Calculated properties

At the DFT-PBEsol level, AgCu3 in P4/nmm, tetragonal (remark: doubtful: two programs disagree under PBEsol) shows a refractive index at a wavelength of 193 nm of 1.042.